Zr2OsPd2Tl2 intermetallic in I4/mmm
functional: r2SCAN
magnetic moment: 0.00 μB per formula unit

potassium sodium tin oxide (KNaSn2O3) in R32
functional: r2SCAN
magnetic moment: 0.00 μB per formula unit

lutetium scandium copper oxide (LuScCu4O8) in I-4
functional: r2SCAN
remark: another spin order may be lower
magnetic moment: 2.00 μB per formula unit

CdMn2Cl6 in P-31m
functional: r2SCAN+rVV10
magnetic moment: 0.00 μB per formula unit